Q: What does GW (G0W0@r²SCAN) give for zinc phosphorus triselenide in R-3?
A: The calculated band gap is 2.45 eV.

Q: What does DFT-r2SCAN give for Pr3WO6Cl3 in P63/m (at 300 K)?
A: The cubic forces at classical thermal displacements percent of harmonic is 14, the four phonon percent of heat carrying phonons scattering is 5 and the tunnelling percent of conductivity is 9.

Task: estimate the DFT-r2SCAN result for YScAl in P-62m.
Answer: interband ε2 (0.5 eV) 29, interband ε2 (0.75 eV) 20, interband ε2 (1 eV) 19, interband ε2 (1.25 eV) 33, interband ε2 (1.5 eV) 26 and interband ε2 (2 eV) 14

Task: estimate the DFT-HSE06 result for a lanthanum–zirconium defect pair (La_{Hf}–Zr_{Hf}) in ferroelectric orthorhombic hafnium(IV) oxide.
Answer: transition level above valence band (0/-1) 0.75 eV and transition level below conduction band (0/-1) 5.33 eV

Task: estimate the r²SCAN+rVV10 result for a neutral As interstitial in InGaAs2 in R3 (32-atom cell, from the pure elements).
Answer: formation energy 2.37 eV

Q: What does DFT-HSE06 give for a tin substitutional on indium (Sn_{In}) in In₃AlSb₄ in I-42m (Wyckoff 4d, x = 0, y = 0.5, z = 0.25)?
A: The transition level above valence band (+1/0) is 0.83 eV and the transition level below conduction band (+1/0) is 0.00 eV.

Q: What does DFT-r2SCAN give for Ag₄Hg₄V₃O₁₂(AsO₄) in Cmc2₁?
A: The density is 7.17 g/cm³, the energy above competing phases is 21 meV/atom and the cohesive energy is 3.99 eV/atom.

Task: estimate the r²SCAN+rVV10 shifted to the HSE06 gap result for LiAg₂AsBr₆ in R3.
Answer: onset of direct absorption at 1 per μm 3.22 eV, calculated onset above band gap 0.20 eV, onset of direct absorption at 10 per μm 3.53 eV, direct absorption at 589 nm 0.00 per μm and efficiency of an ideal solar cell 0.5 μm thick by direct absorption 2.6 %

Task: estimate the DFT-r2SCAN result for Cd₅(BO₃)₃Cl in Cm.
Answer: bulk modulus 109 GPa

Q: What does DFT-r2SCAN give for the (001) facet of Li₂Nd₂Ge₃ in Cmcm (outermost layer LiGe, subsurface Nd₂Ge)?
A: The outer atoms move out from slab middle (Ge) is -0.01 Å and the outer atoms move out from slab middle (Li) is 0.22 Å.

Q: What does r²SCAN+rVV10 give for LiPd(10-10) deposited on BaAg₂(011)?
A: The work of separation is 1.95 J/m², the shortest distance across is 2.60 Å and the contact potential is 2.21 eV.

Task: estimate the r²SCAN with HSE06 band edges result for Se on As's site in zinc-blende AlAs in F-43m (in the growth that favours it most) (remark: further charges may be stable).
Answer: formation energy with Fermi level at valence band top (charge +1) -0.96 eV, formation energy with Fermi level at valence band top (charge 0) 1.09 eV and formation energy with Fermi level at valence band top (charge -1) 3.66 eV